formula; space group; system; theory; remark; result
IrRuSc2; P4/mmm; -; DFT-LDA; -; lowest zone-center optical phonon frequency (negative if imaginary) 132.9 1/cm
CuNdSb2; P4/nmm; -; r2SCAN meta-GGA; -; E_f -0.77 eV/atom
Al5Ca2Cu5; Pmmm; -; r2SCAN meta-GGA; -; "Re εr at 633 nm wavelength -0.66; imaginary part of the dielectric constant at a wavelength of 633 nm 19"
NbPd6Cu5; Cmmm; -; r2SCAN meta-GGA; -; "reflectance at 450 nm 64 %; reflectance at 550 nm 66 %; reflectance at 633 nm 64 %; reflectance at 650 nm 64 %"
ditungsten carbide (101) on top of CaAgAs (0001); -; -; r²SCAN+rVV10; this method failed a lab check: work of separation; separation work 2.83 J/m²
Al3BaIr3Zr2; P4/nmm; -; r2SCAN meta-GGA; -; volume 20.2 Å³ per atom
ZnH2Se2O8; P21/c; (001) surface, ending in O over H, O (out of SeO), Se (out of SeO), O and O; r2SCAN meta-GGA; -; "occupied surface-state level above the bulk VBM 0.40 eV; isotropic surface stress f (tensile positive) 0.2 N/m"
Ag4SiGeSe5S; Cm; -; SevenNet-l3i5 (machine-learned potential); -; "S-wave velocity of the polycrystalline material 1.338 km s⁻¹; ΘD (elastic) 153.2 K"